First-principles data

formula & method & remark & result \\
\hline
amorphous Zr60Ba40 oxide & r2SCAN+rVV10 & a learned potential made the glass; this method failed its lab check; its conductivities tend to be low & Allen-Feldman thermal conductivity at 600 K 0.731 W m-1 K-1 \\
amorphous indium zinc oxide (In0.94Zn0.06O1.47) & r2SCAN+rVV10 & a learned potential made the glass; this method failed its lab check; its conductivities tend to be low & Allen-Feldman thermal conductivity at 100 K 0.457 W m-1 K-1; Allen-Feldman thermal conductivity at 150 K 0.598 W m-1 K-1; Allen-Feldman thermal conductivity at 200 K 0.695 W m-1 K-1; Allen-Feldman thermal conductivity at 250 K 0.760 W m-1 K-1; Allen-Feldman thermal conductivity at 400 K 0.857 W m-1 K-1; Allen-Feldman thermal conductivity at 500 K 0.885 W m-1 K-1 \\
amorphous Zr0.56Ba0.44Ox & r2SCAN+rVV10 & a learned potential made the glass; this method failed its lab check; its conductivities tend to be low & Allen-Feldman thermal conductivity at 100 K 0.341 W m-1 K-1; Allen-Feldman thermal conductivity at 150 K 0.448 W m-1 K-1; Allen-Feldman thermal conductivity at 200 K 0.523 W m-1 K-1; Allen-Feldman thermal conductivity at 250 K 0.574 W m-1 K-1; Allen-Feldman thermal conductivity at 400 K 0.651 W m-1 K-1; Allen-Feldman thermal conductivity at 500 K 0.674 W m-1 K-1 \\
an amorphous solid of 28.7% BaO, 27.9% Bi2O3, 43.3% SiO2 by moles & r2SCAN+rVV10 & a learned potential made the glass; this method failed its lab check; its conductivities tend to be low & Allen-Feldman thermal conductivity at 100 K 0.280 W m-1 K-1; Allen-Feldman thermal conductivity at 150 K 0.348 W m-1 K-1; Allen-Feldman thermal conductivity at 200 K 0.392 W m-1 K-1; Allen-Feldman thermal conductivity at 250 K 0.422 W m-1 K-1; Allen-Feldman thermal conductivity at 400 K 0.473 W m-1 K-1; Allen-Feldman thermal conductivity at 500 K 0.491 W m-1 K-1 \\
amorphous Ge8Se65Te27 & r2SCAN+rVV10 & a learned potential made the glass; this method failed its lab check; its conductivities tend to be low & Allen-Feldman thermal conductivity at 100 K 0.122 W m-1 K-1; Allen-Feldman thermal conductivity at 150 K 0.127 W m-1 K-1; Allen-Feldman thermal conductivity at 200 K 0.129 W m-1 K-1; Allen-Feldman thermal conductivity at 250 K 0.129 W m-1 K-1; Allen-Feldman thermal conductivity at 400 K 0.130 W m-1 K-1; Allen-Feldman thermal conductivity at 500 K 0.131 W m-1 K-1 \\
amorphous Zn68In32 oxide & r2SCAN+rVV10 & a learned potential made the glass; this method failed its lab check; its conductivities tend to be low & Allen-Feldman thermal conductivity at 100 K 0.471 W m-1 K-1; Allen-Feldman thermal conductivity at 150 K 0.604 W m-1 K-1; Allen-Feldman thermal conductivity at 200 K 0.692 W m-1 K-1; Allen-Feldman thermal conductivity at 250 K 0.751 W m-1 K-1; Allen-Feldman thermal conductivity at 400 K 0.839 W m-1 K-1; Allen-Feldman thermal conductivity at 500 K 0.864 W m-1 K-1 \\
amorphous Hf0.56Al0.2Zr0.17Nb0.07Ox & r2SCAN+rVV10 & a learned potential made the glass; this method failed its lab check; its conductivities tend to be low & Allen-Feldman thermal conductivity at 600 K 1.01 W m-1 K-1 \\
amorphous Si15Ge12Se73 & r2SCAN+rVV10 & a learned potential made the glass; this method failed its lab check; its conductivities tend to be low & Allen-Feldman thermal conductivity at 100 K 0.123 W m-1 K-1; Allen-Feldman thermal conductivity at 150 K 0.131 W m-1 K-1; Allen-Feldman thermal conductivity at 200 K 0.135 W m-1 K-1; Allen-Feldman thermal conductivity at 250 K 0.137 W m-1 K-1; Allen-Feldman thermal conductivity at 400 K 0.140 W m-1 K-1; Allen-Feldman thermal conductivity at 500 K 0.141 W m-1 K-1 \\